First-principles data

| crystal | symmetry | theory | result |
|---|---|---|---|
| defect chalcopyrite ZnGa₂S₄ | I-4 | PET-OMAD-S+D3(BJ) (machine-learned potential) | unit-cell volume (14 atoms) 273.9 Å³ |
| NaLiMgO₂ | P3m1 | r2SCAN meta-GGA | unit-cell volume 54.25 Å³; number of atoms in the cell 5 |
| SnSi7Ge8 | F-43m | r2SCAN meta-GGA | unit-cell volume (64 atoms) 1418 Å³ |
| Zr₃Ti₃Sn₂Ge | P-62m | HSE06 hybrid DFT | unit-cell volume 177.8 Å³; number of atoms in the cell 9; volume per atom 19.75 Å³ |
| Cs₂Th₂S₅ | Cmce | r²SCAN+rVV10 | unit-cell volume (36 atoms) 1044 Å³ |
| ThSi2-type YSi₂ | - | r²SCAN+rVV10 | unit-cell volume 228.6 Å³; number of formula units Z 4 |
| MgTi₃N₄ | Pm-3m | r2SCAN meta-GGA | unit-cell volume (Z = 1) 76.24 Å³ |
| Ge₂N₂O | Cmc2₁ | r2SCAN meta-GGA | unit-cell volume (Z = 4) 276.0 Å³ |
| BaCu₂HfSe₄ | I222 | rMS-RPBEl | unit-cell volume (Z = 2) 451.0 Å³; volume per atom 28.19 Å³ |
| dhcp Al | P6₃/mmc | CHGNet 0.3.0 (machine-learned potential) | unit-cell volume (4 atoms) 66.34 Å³ |
| Sr3GaP3 | Cmce | r²SCAN+rVV10 | unit-cell volume 1481 Å³; number of atoms in the cell 56 |
| RhPtAgIn | F-43m | r2SCAN meta-GGA | unit-cell volume 261.1 Å³; number of formula units Z 4; volume per atom 16.32 Å³ |
| Rb₄Ba₅W₇O₂₈ | P-4 | r2SCAN meta-GGA | unit-cell volume (44 atoms) 805.2 Å³ |
| Ba₆Ni₅S₁₅ | R32 | DFT (PBEsol) | unit-cell volume (hexagonal axes) 1682 Å³; number of formula units Z 3 |
| SrCaNi₈Sn₄ | I422 | r2SCAN meta-GGA | unit-cell volume (28 atoms) 464.8 Å³ |
| Ba₂Cu(PO₄)₂ | C2/m | r²SCAN+U | unit-cell volume 416.8 Å³; number of formula units Z 2 |